Compound	Space group	Method	Result
LaAlN2	No. 15	HSE06 hybrid DFT	cell volume V 697.0 Å³; number of atoms in the cell 48
CdHgTe2	No. 115	Stillinger-Weber (force field)	cell volume V 135.4 Å³; number of formula units Z 1
Cu2NBr	No. 115	PBE+D4	cell volume V 64.66 Å³; number of formula units Z 1
Fr2KMoF6	No. 225	r2SCAN+U	cell volume V 805.2 Å³; number of formula units Z 4
RuOsBeO	P3m1	r2SCAN meta-GGA	cell volume V (Z = 8) 332.8 Å³
Li3NbO4	No. 139	r2SCAN meta-GGA	cell volume V (16 atoms) 141.9 Å³
SiPN3	Amm2	DFT-LDA	cell volume V 107.3 Å³; number of formula units Z 2; volume per atom 10.73 Å³
KHO	No. 4	r2SCAN meta-GGA	cell volume V 81.49 Å³; number of atoms in the cell 6
InGaAlN3	P3m1	DFT (PBEsol)	cell volume V (6 atoms) 74.31 Å³
W2RuPt3Ni2	No. 69	r2SCAN meta-GGA	cell volume V (Z = 4) 446.7 Å³
Gd4ScN5	No. 166	r2SCAN meta-GGA	cell volume V (hexagonal axes) 436.8 Å³; number of formula units Z 3; volume per atom 14.56 Å³
Hf3CoPd2Ge3	No. 38	DFT (PBE)	cell volume V 297.6 Å³; number of atoms in the cell 18